First-principles data

crystal	space group	system	measured	functional	calculated band gap [eV]
chlorine nitrate (NO$_{3}$Cl)	P2$_{1}$2$_{1}$2$_{1}$, no. 19	-	-	r2SCAN+D4	3.6
barium monoselenide (BaSe)	Fm-3m, no. 225	using the PbSe cell parameters	unstrained BaSe (NaCl type, Fm-3m): band gap 3.42 eV (single crystal, 2 K, indirect, X conduction band to Gamma valence band)	DFT-LDA	1.1
In$_{4}$Al$_{2}$N$_{3}$P$_{3}$	Cm, no. 8	shear strain of +2.25% between the [010] and [100] directions	-	GGA-PBE	0.0
cubic trilithium bismuthide	-	-	band gap 0.7 eV (thermal gap)	GGA-PBE	0.4